rhombohedral Ti3Nb3Bi2 (R32) was studied in DFT-r2SCAN, where its energy above hull (E_hull) equals 54 meV per atom, its atomization energy per atom equals 4.85 eV per atom, its DOS(E_F) equals 1.04 per eV per atom, its Sommerfeld constant without mass enhancement equals 19.60 mJ/(mol K²), its mass per unit volume equals 9.24 g/cc and its heat of formation with spin-orbit effects included equals -0.073 eV per atom. monoclinic MgMn2(PO4)2 (P2_1/c) was studied in harmonic phonons (r2SCAN+U, with PBEsol+U's Born charges), where its high-to-low edge ratio of the lowest vibrational band gap in r2SCAN with a Hubbard U correction (1 if no gap exists) equals 1.02, its zero-point vibrational energy (ZPVE) calculated with r2SCAN+U equals 86.4 meV per atom, its r2SCAN+U vibrational entropy S_vib at 298 K equals 216 J/(mol K), its r2SCAN+U harmonic constant-volume heat capacity at 298 K equals 218 J/(mol K) and its r2SCAN+U lattice heat capacity per unit volume at 298 K in the harmonic approximation equals 2.344 MJ/(m³·K). rhombohedral Ba3Sr3NbO8 (R-3m) was studied in DFT-r2SCAN, where its energy above hull (E_hull) equals 90 meV per atom, its atomization energy per atom equals 5.59 eV per atom, its DOS(E_F) equals 0.21 per eV per atom, its Sommerfeld constant without mass enhancement equals 7.5 mJ/(mol K²) and its mass per unit volume equals 5.20 g/cc. Within DFT-r2SCAN, orthorhombic La2IrB10 (Pbam) is found to have an energy above hull (E_hull) of 0.0 meV per atom, an atomization energy per atom of 6.59 eV per atom, a DOS(E_F) of 0.16 per eV per atom, a Sommerfeld constant without mass enhancement of 4.8 mJ/(mol K²), a mass per unit volume of 6.78 g/cc and a heat of formation with spin-orbit effects included of -0.677 eV per atom. Within DFT-r2SCAN, orthorhombic BaZn4Ga2 (Cmmm) is found to have an energy above hull (E_hull) of 92 meV per atom, an atomization energy per atom of 2.19 eV per atom, a DOS(E_F) of 0.30 per eV per atom, a Sommerfeld constant without mass enhancement of 5.04 mJ/(mol K²) and a mass per unit volume of 6.50 g/cc. Within PBEsol+DMFT, tetragonal NbZnPt2 (P4/mmm) is found to have a Sommerfeld constant of 9.596 mJ/(mol K²). HfNbSi (P4/nmm) was studied in DFT-r2SCAN, where its energy above hull (E_hull) equals 31 meV per atom, its atomization energy per atom equals 6.56 eV per atom, its DOS(E_F) equals 0.40 per eV per atom, its Sommerfeld constant without mass enhancement equals 2.79 mJ/(mol K²), its mass per unit volume equals 9.35 g/cc and its heat of formation with spin-orbit effects included equals -0.740 eV per atom. HfPt5Au2 (I4/mmm) was studied in DFT-r2SCAN, where its energy above hull (E_hull) equals 37 meV per atom, its atomization energy per atom equals 5.76 eV per atom, its DOS(E_F) equals 0.58 per eV per atom, its Sommerfeld constant without mass enhancement equals 10.88 mJ/(mol K²), its mass per unit volume equals 19.71 g/cc and its heat of formation with spin-orbit effects included equals -0.542 eV per atom. TiFe (Pm-3m) was studied in r2SCAN+DMFT at 600 K with a fixed double counting, paramagnetic, where its DMFT bandgap E_g in the PM phase equals 0.0 eV, its effective mass enhancement from dynamical mean-field theory equals 1.10, its electronic specific heat coefficient γ per formula unit from dynamical mean-field theory equals 0.9 mJ/(mol K²), its DMFT instantaneous local magnetic moment equals 1.584 μB and its local magnetic moment at long times in dynamical mean-field theory equals 0.00 μB. As measured, it has a band gap of 0 eV (CsCl type, a metal, no gap) and a Sommerfeld coefficient of 0.18 mJ/(mol K²) (CsCl type, annealed). monoclinic Mo2Cr4Zn3C3 (C2/c) was studied in DFT-r2SCAN, where its energy above hull (E_hull) equals 88 meV per atom, its atomization energy per atom equals 4.38 eV per atom, its DOS(E_F) equals 0.52 per eV per atom, its Sommerfeld constant without mass enhancement equals 14.8 mJ/(mol K²) and its mass per unit volume equals 7.43 g/cc. Within DFT-r2SCAN, orthorhombic La3Ru2Pd2Ge4 (Immm) is found to have an energy above hull (E_hull) of 0.0 meV per atom, an atomization energy per atom of 5.27 eV per atom, a DOS(E_F) of 0.55 per eV per atom, a Sommerfeld constant without mass enhancement of 14.2 mJ/(mol K²) and a mass per unit volume of 8.05 g/cc. monoclinic SnPbSi2O8 (P2/m) was studied in DFT-r2SCAN, where its min. optical phonon freq. at Γ (imag. as negative) equals 115.0 cm^-1, its α_V/3 (300 K) equals 4.880 10⁻⁶/K, its overall Grueneisen parameter (T = 300 K) equals 1.228, its C_P(T = 300 K) equals 208.8 J/(mol K) and its entropy at 298.15 K equals 189.2 J/(mol K).